DFT results

formula, space group, theory, energy below which phonons contribute half of the electrical resistivity at 77 K [meV]
YMg2 Laves phase, -, r²SCAN, 11
PrAu3Al7 intermetallic, R-3c, r²SCAN, 13
barium iridium boride BaIr2B2, I4/mmm, PBEsol+SOC, 12
calcium platinum silicide Ca2Pt3Si, R-3m, PBEsol+SOC, 11
nickel silicide NiSi, Pmmn, r²SCAN, 15